Calculated properties

Rh5Pd [P4/mmm] by r2SCAN → 4d orbital population per Rh atom (occupied states) 8.1, normalized first moment of the occupied Rh 4d projected density of states about EF -3.06 eV, 4d orbital population per Pd atom (occupied states) 9.2, normalized first moment of the occupied Pd 4d projected density of states about EF -3.18 eV